DFT results

formula  space group  theory  result
La4Zr2SiO12  R-3, #148  DFT (PBEsol)  volume of the unit cell (hexagonal axes, Z = 3) 710.2 Å³; volume per atom 12.46 Å³
AlGa  P-6m2, #187  vdW-DF3-opt1  unit cell volume 34.49 Å³; number of formula units Z 1
CdZnSe2  I-42d, #122  r2SCAN meta-GGA  unit cell volume 407.4 Å³; number of formula units Z 4
TiSiC2  P63mc, #186  DFT (PBEsol)  unit cell volume (8 atoms) 92.66 Å³
C36H26Cl2N2O8  P-1, #2  r2SCAN+rVV10  cell volume (Z = 1) 723.7 Å³
PtRuF6  R-3, #148  r2SCAN+rVV10  unit-cell volume (hexagonal axes) 304.3 Å³; number of atoms in the cell 24
Ca3CdSe4  P-43m, #215  r2SCAN+rVV10  unit-cell volume 265.4 Å³; number of formula units Z 1; volume per atom 33.17 Å³
Tl4CsH5  R-3m, #166  r2SCAN meta-GGA  volume of the unit cell (hexagonal axes) 598.3 Å³; number of atoms in the cell 30; volume per atom 19.94 Å³
YAsO2S  P3m1, #156  r2SCAN+rVV10  unit cell volume (5 atoms) 77.65 Å³
KAsO2  R-3m, #166  DFT (PBEsol)  volume of the conventional unit cell (hexagonal axes, 12 atoms) 168.9 Å³
Ni3Al4  C2/m, #12  DFT (PBE)  volume of the unit cell (14 atoms) 202.2 Å³
Ta2MoWN4  Amm2, #38  PET-OMat-S (machine-learned potential)  cell volume V 169.9 Å³; number of formula units Z 2; volume per atom 10.62 Å³
HfPdGe  P4/nmm, #129  r2SCAN meta-GGA  unit cell volume 108.5 Å³; number of atoms in the cell 6
Ca2Ir4Ge3Si  P-4m2, #115  r2SCAN meta-GGA  unit cell volume 176.8 Å³; number of formula units Z 1
GdF3  P63/m, #176  HSEsol  cell volume V (Z = 2) 110.9 Å³
Sc2Ni3Si  P63/mmc, #194  DFT (PBE)  cell volume V (Z = 2) 167.4 Å³